Pt5Ag3 [R-3m] was studied in EAM (force field), where its lowest q = 0 optical phonon frequency ν$_{opt}$ (minus sign if imaginary) equals 67.84 cm-1. Na$_{2}$HgSnI$_{6}$ [R3, No. 146] was studied in r²SCAN+rVV10, where its energy above hull (E$_{hull}$) equals 41 meV atom⁻¹, its cohesive energy per atom equals 2.32 eV per atom, its ρ$_{calc}$ equals 4.81 g/cc and its formation energy with SOC equals -0.792 eV per atom. C$_{5}$H$_{4}$N$_{2}$O$_{5}$Sr [P2$_{1}$/c, No. 14] was studied in r²SCAN+rVV10, where its stiffness coefficient c$_{46}$ equals 5.0 GPa. Within r²SCAN+rVV10, Pm-3m VRh3(100) on Pnnm RuAs2(101), fit 2 (remark: this method failed a lab check: work of separation) is found to have an ideal work of separation (W$_{sep}$) of 4.08 J m-2. Within HSE, C on Si's site next to a vacancy of Si in alpha-quartz SiO2 [P3221] (remark: C_Si–v_Si(-4) may not be converged; C_Si–v_Si can rearrange into a lower defect) is found to have a total magnetic moment in charge state -4 of 0 μ_B. Within r²SCAN, ScHf$_{4}$P$_{5}$ [R$\bar{3}$m, No. 166] is found to have a ħω_p (intraband, unscreened) of 5.02 eV, a minimum unscreened plasma energy over polarizations of 4.09 eV, a lowest plasmon excitation energy of 19.28 eV, a percentage of solar radiation absorbed by an opaque slab of 43 %, a T$_{lum}$ (film thickness 10 nm) of 45 % and a spectral width of the hyperbolic regime of 0.00 eV. Within r²SCAN+rVV10, orthorhombic VB (001) on orthorhombic GeS (100) (remark: this method failed a lab check: work of separation) is found to have an ideal work of separation (W$_{sep}$) of 2.11 J m-2. Within r²SCAN, tin monoxide [Pmn2$_{1}$, No. 31] is found to have a temperature derivative of the valence band maximum energy at 300 K without thermal expansion of 0.26 meV/K, a VBM ZPR (fixed lattice) of 76 meV and a VBM renormalization at 300 K without thermal expansion of 136 meV. The $\mathrm{O_{Sb}}$ defect in Ba$_{5}$Sb$_{4}$ [Cmce, No. 64] (site 8d at 0.2 0 0, in the growth that favours it most) was studied in r²SCAN+rVV10 with HSE06 band edges, where its defect formation energy E^f for a mid-gap Fermi level equals 1.82 eV. Within r²SCAN, Na$_{2}$PtRh$_{2}$O$_{6}$ [C2/m, No. 12] is found to have an energy above hull (E$_{hull}$) of 19 meV atom⁻¹, a cohesive energy per atom of 4.42 eV per atom, a ρ$_{calc}$ of 6.91 g/cc and a formation energy with SOC of -1.182 eV per atom. Within r²SCAN, Sc$_{2}$ZrGa$_{6}$ [P6/mmm, No. 191] (remark: metallic, and in good metals electrons carry most of the heat) is found to have a B/G ratio of 1.72, a speed of sound (longitudinal) of 5.24 km/s, a transverse wave speed c$_{T}$ of 3.00 km/s, a Debye sound velocity v$_{D}$ of 3.33 km/s, a Debye temperature of 382 K and a minimum lattice thermal conductivity κ$_{min}$ of 0.93 W/m-K. AlGaS$_{2}$Te [Imm2, No. 44] (1 + 1 superlattice) was studied in GGA-PBEsol, where its onset of the high-absorption region (α ≥ 10/μm) equals 2.620 eV, its reflectance at 589 nm equals 27.05 %, its refractive index n (λ = 589 nm) equals 3.167, its k at 589 nm equals 0.044, its refractive index n (λ = 193 nm) equals 2.040 and its k at 193 nm equals 1.985.